First-principles data

Formula, Symmetry, Functional, Calculated band-gap energy [eV], experiment
Mo2ZrSnS8, P2/m, r2SCAN+rVV10, 0.00, -
tetragonal HgIn₂Te₄, P4̄2m, optB88-vdW, 0.47, "HgIn2Te4 (defect chalcopyrite (uncertain), I-4): band gap = 0.86 eV (298 K)"
monoclinic Cl₆MnPb, C2/c, HSE06, 1.94, -
rhombohedral Cs₂Cu₃P₂Rb, R3̄m, HSE06, 2.06, -